CaMg6In2 in P4/mmm by r2SCAN => E_form -0.16 eV atom⁻¹
AgCu2SbS4 in I-42m by r2SCAN + spin-orbit coupling (remark: The undoped crystal's own electrons and holes change the coefficient by 10 μV/K or more up to 10¹⁹ per cm³ at 300 K, up to 10²⁰ at 600 K and up to 10²⁰ at 900 K, and the second set's often at heavier doping and lower temperature too. Those values, of which some even have their sign reversed, hang on the gap, and on giving electrons and holes the same relaxation time. r2SCAN usually makes a gap too narrow. HSE06 gives these bands a gap of 0.72 eV) => intrinsic carrier density at 300 K 1.3e+18 cm^-3, intrinsic carrier density at 600 K 9.1e+18 cm^-3, intrinsic carrier density at 900 K 4e+19 cm^-3
CdLi2O2 in P-3m1, #164 by r2SCAN + spin-orbit coupling => energy separation of the spin-split valence bands 0.00 meV, linear-in-k valence-band spin-splitting parameter 0.00 eV Å, conduction band spin-splitting energy 0.00 meV, CB spin-splitting coefficient α 0.00 eV Å
a-Ga7Ge13Te80 by r2SCAN+rVV10 (remark: a learned potential made the glass; its conductivities tend to be high) => glass-limit thermal conductivity at 300 K from Cahill's formula 0.24 W m⁻¹ K⁻¹, high-T Cahill-Watson-Pohl minimum thermal conductivity 0.24 W m⁻¹ K⁻¹, longitudinal acoustic velocity 2.25 km/s, transverse elastic wave velocity 1.22 km/s